DFT results

Within r2SCAN, SrCuIn2Ge in I4mm is found to have a lowest optical phonon at the zone centre (negative if imaginary) of 78.75 cm⁻¹.

N on O's site in BaLa2In2O7 in P42/mnm (site 8h at 0 0.5 0.11) was studied in r2SCAN with HSE06 band edges (remark: further charges may be stable), where its emission width at 300 K (electron capture at charge 0) equals 0.62 eV.

CaPb2F6 in Immm was studied in PBEsol, where its lowest optical phonon at the zone centre (negative if imaginary) equals 58.41 cm⁻¹, its mean electronic relative permittivity equals 3.078 and its long-wavelength refractive index (mean over directions) equals 1.754.

ZnMnIn4S8 in Cm (at 300 K) was studied in r2SCAN+rVV10, where its median speed (heat carriers along the worst direction) equals 1.6 km/s and its median lifetime (heat carriers along the worst direction) equals 78 ps.

Within r2SCAN+rVV10, melt-quenched amorphous indium zinc hafnium oxide (In₀.₄₁Zn₀.₄Hf₀.₁₉O₁.₃₉₅) (remark: a learned potential made the glass) is found to have a density of 7.06 g/cm³.

Within r2SCAN+rVV10 with HSE06 band edges, a Te_{As} center in As2 Ba1 Ge2 in P4₂mc, #105 (at the allowed chemical potentials that minimize its formation energy) is found to have a formation energy with Fermi level at valence band top (charge +1) of 1.14 eV and a formation energy with Fermi level at valence band top (charge 0) of 1.83 eV.

C1 Eu2 F2 N2 in P-3m1, #164 was studied in r2SCAN, where its other spins edge below the valence band top equals 3.80 eV and its other spins edge above the conduction band bottom equals 0.15 eV.

Within r2SCAN, Ga12 Mg1 Y4 in Im-3m, #229 is found to have a plasma frequency of 4.17 eV, a rms Fermi velocity of 5.53 ×10⁵ m/s and a resistivity times mean free path of 17.9 ×10⁻¹⁶ Ω m².

Within r2SCAN+rVV10, melt-quenched amorphous Si-La-O (cation ratio Si:La = 78:22) (remark: a learned potential made the glass) is found to have a harmonic heat capacity (100 K) of 0.222 J/(g K), a harmonic heat capacity (150 K) of 0.331 J/(g K), a harmonic heat capacity (200 K) of 0.419 J/(g K), a harmonic heat capacity (250 K) of 0.492 J/(g K), a harmonic heat capacity (300 K) of 0.552 J/(g K) and a harmonic heat capacity (400 K) of 0.642 J/(g K).

A Hᵢ center in sodium zinc phosphate in P2₁/c, #14 was studied in HSE06, where its transition level above valence band (+1/-1) equals 4.22 eV and its transition level below conduction band (+1/-1) equals 1.65 eV.

Cs1 O24 Ti4 Tl1 V6 in R-3, #148 was studied in r2SCAN+U, where its energy of formation equals -2.63 eV per atom.

Bi1 Fe3 Sb2 Ta3 in P3m1, #156 was studied in PBEsol, where its bulk modulus equals 184 GPa.